DFT results

r2SCAN+rVV10 predicts that I4/mmm Pt2Si(100) on F-43m CdSe(100) has a shortest interatomic distance across the interface of 2.44 angstrom and an interfacial dipole of -0.733 eV.